Computed values

At the Boltzmann equation in r2SCAN+U level, NaMoO2 [R-3m] (temperature: 300) shows a mean width of the phonons, as a share of their frequency, in r2SCAN+U at 300 K of 1.3 % and a share of the lattice thermal conductivity that is tunnelling between modes at 300 K by the Boltzmann equation in r2SCAN+U of 0.99 %.